## Mo6Co8Ni8Ge7 (Fm-3m)
PBE results
unit-cell volume (Z = 4): 1457 Å³

## AsSe4SF (P1)
HSE06+D3(BJ) results
unit-cell volume (7 atoms): 168.3 Å³
volume per atom: 24.04 Å³